Computed values

We ran MS-PBEl on SnAl2GaLa2 (Ama2) (remark: doubtful: it includes the strain energy of another functional's geometry) and found that its total energy minus that of the P-6m2 configuration in which 25% of pairs are unlike is -23.77 meV/atom.